NbNiGe [Pnma] was studied in PBEsol, where its volume of the unit cell (Z = 4) equals 167.0 Å³.
NaVN2 [P4/nmm] was studied in r2SCAN, where its unit cell volume equals 101.1 Å³ and its number of formula units Z equals 2.
Within r2SCAN, Co2IrAl3 [P4/mmm] is found to have a unit-cell volume (Z = 1) of 72.44 Å³.
Pd [R-3m] was studied in SG4, where its volume of the conventional unit cell (hexagonal axes) equals 131.0 Å³ and its number of atoms in the cell equals 9.